[PET-MAD-S 1.6 (machine-learned potential)] Mg2BeCd3Te6 (space group P3m1, #156): cell volume = 391.3 Å³, number of formula units Z = 1, volume per atom = 32.61 Å³
[r2SCAN meta-GGA] arsenopyrite-type cobalt diantimonide: cell volume (12 atoms) = 240.4 Å³
[r2SCAN+rVV10] NaW3O9 (space group Pmmm, #47): cell volume = 173.8 Å³, number of atoms in the cell = 13
[r2SCAN+U] Ca5Cr3O12Cl (space group P63, #173): cell volume (Z = 2) = 601.4 Å³, volume per atom = 14.32 Å³